DFT results

r2SCAN+rVV10 run on C22H30N4O6 (P-1) finished: bulk-to-shear modulus ratio = 2.63, longitudinal acoustic velocity = 3.72 km s⁻¹, transverse speed of sound = 1.87 km s⁻¹, Debye sound velocity v_D = 2.10 km s⁻¹, characteristic Debye temperature Θ = 306 K, κ_ph,min = 1.0 W/m-K
DFT (r2SCAN) run on BaAu2In2 (I4/mmm) (remark: metallic, and in good metals electrons carry most of the heat) finished: bulk-to-shear modulus ratio = 2.99, longitudinal acoustic velocity = 3.02 km s⁻¹, transverse speed of sound = 1.45 km s⁻¹, Debye sound velocity v_D = 1.63 km s⁻¹, characteristic Debye temperature Θ = 164 K, κ_ph,min = 0.37 W/m-K
DFT (r2SCAN) run on Sr3GeO5 (P4/ncc) finished: bulk-to-shear modulus ratio = 1.26, longitudinal acoustic velocity = 4.72 km s⁻¹, transverse speed of sound = 2.93 km s⁻¹, Debye sound velocity v_D = 3.23 km s⁻¹, characteristic Debye temperature Θ = 386 K, κ_ph,min = 0.95 W/m-K
DFT (r2SCAN) run on TiMoIr6 (P-6m2) (remark: metallic, and in good metals electrons carry most of the heat) finished: bulk-to-shear modulus ratio = 1.70, longitudinal acoustic velocity = 5.70 km s⁻¹, transverse speed of sound = 3.27 km s⁻¹, Debye sound velocity v_D = 3.64 km s⁻¹, characteristic Debye temperature Θ = 446 K, κ_ph,min = 1.2 W/m-K